Calculated properties

At the PET-OMAD-S (machine-learned potential) level, rhombohedral AgGaS2 (R3m) shows a unit cell volume (hexagonal axes, Z = 3) of 223.1 Å³.
According to SCAN+rVV10, YMoN2 (R-3m) has a volume of the unit cell (hexagonal axes, Z = 3) of 140.8 Å³.
According to PBE+D3(BJ), trigonal AlBAs2 (P-3m1) has a unit-cell volume of 139.8 Å³ and a number of formula units Z of 2.
At the PBEsol level, monoclinic Na2Ti9N12 (C2/m) shows a unit cell volume of 490.8 Å³ and a number of formula units Z of 2.